First-principles data

Formula; Space group; Functional; Vibrational entropy (50 K) [J/(mol K)]; Vibrational entropy (100 K) [J/(mol K)]; Vibrational entropy (200 K) [J/(mol K)]; Vibrational entropy (298 K) [J/(mol K)]; Vibrational entropy (600 K) [J/(mol K)]; Vibrational entropy (1000 K) [J/(mol K)]; experiment
Ba2ZnIrO6; Fm-3m; r2SCAN; 19; 71; 169; 245; 402; 525; -
6H-perovskite Ru₂GdBa₃O₉; -; r2SCAN; 42; 125; 273; 387; 621; 806; -
DyTaO4; C2/c; r2SCAN; 8.4; 31.8; 80.4; 121.2; 210.6; 283.2; -
AgSb₅O₁₃; Cmcm; r2SCAN; 32; 101; 243; 369; 646; 874; -
Ag2PtF6; R-3; r2SCAN+rVV10; 44.1; 105.3; 203.4; 274.5; 418.5; 529.2; -
orthorhombic CuGeO₃; Pmma; r2SCAN+rVV10; 8.0; 26.0; 64.5; 97.0; 169.5; 229.5; -
LiSiB₆; Cmce; r2SCAN; 0.8; 7.2; 32.8; 65.6; 162.4; 252.0; -
Ca2MgPt2; Immm; r2SCAN; 25.5; 71.0; 140.0; 186.0; 271.0; 334.0; -
orthorhombic SrH₂; -; r2SCAN; 5.4; 16.5; 33.3; 47.7; 84.0; 117.6; standard entropy = 54 J/(mol K) (298 K)
Al₂O₃; C2/m; r2SCAN; 0.5; 5.5; 27.5; 54.0; 121.0; 180.0; Al2O3 (hexagonal, R-3c): standard entropy = 51 J/(mol K) (298.15 K)
NiCrTiS4; Imma; r2SCAN; 11.2; 45.5; 120.4; 179.2; 293.3; 380.8; -
Mg2ZnN2; C2/m; r2SCAN; 5.0; 21.5; 59.5; 93.5; 168.5; 229.5; -
InCoF₅; C2/c; r2SCAN+U; 16.1; 54.6; 127.4; 183.4; 295.4; 382.2; -
Ga₃Fe; P4₂/mnm; r2SCAN; 10.8; 39.2; 89.6; 125.2; 192.0; 242.4; -
Sc₂La₂BaO₇; P4₂/mnm; r2SCAN; 22; 77; 190; 282; 470; 618; -
Hg₃MgTe₄; P4̄3m; r2SCAN+rVV10; 109.6; 204.8; 326.4; 403.2; 540.0; 641.6; -
monoclinic CsSnCl3; P21/c; r2SCAN+rVV10; 51.5; 109.0; 184.5; 231.5; 317.5; 381.0; -
SrMg3TiN4; Cm; r2SCAN; 7.2; 32.4; 97.2; 156.6; 289.8; 398.7; -
A-type Eu₂O₃; P3̄m1; r2SCAN; 12.0; 37.0; 87.0; 126.5; 206.5; 268.5; Eu2O3 (cubic, Ia-3): standard entropy = 146.4 J/(mol K) (298 K)
Pt₂Ca₅; C2/c; r2SCAN; 44.8; 116.9; 219.1; 285.6; 405.3; 493.5; -
RbSmTe2; R-3m; r2SCAN+rVV10; 37.2; 88.8; 152.4; 191.2; 260.4; 311.2; -
SrGa2Si2O8; P21/c; r2SCAN; 18; 64; 155; 233; 412; 564; -
IrRuSrO₆; P312; r2SCAN; 17.1; 52.2; 122.4; 184.5; 318.6; 428.4; -
Ga₄Ba; I4/mmm; r2SCAN; 27.0; 79.5; 154.0; 201.5; 287.5; 350.5; -
RbC₄N₅; P2₁/c; r2SCAN; 37; 86; 157; 210; 328; 435; -
Sr₂OI₂; Ibam; r2SCAN+rVV10; 43.0; 96.0; 165.5; 211.0; 295.5; 358.5; -
Cd₂OS; I4̄2d; r2SCAN; 22.0; 51.2; 97.6; 131.2; 196.8; 246.8; -
AuCuSe₂S₂; P2₁/m; r2SCAN; 27.6; 75.6; 152.4; 205.8; 306.6; 382.2; -
RbZn4As3; P4/mmm; r2SCAN; 56.8; 141.6; 260.0; 336.0; 472.8; 573.6; -
V₄CoCuO₁₂; P1; r2SCAN+U; 31; 101; 245; 364; 625; 839; -
Ru₂B₃; P6₃/mmc; r2SCAN; 1.5; 10.5; 38.0; 67.0; 136.5; 195.5; -
cubic NaClO₃; -; r2SCAN; 12.0; 40.0; 85.5; 119.5; 191.0; 250.5; standard entropy = 123.4 J/(mol K) (298 K)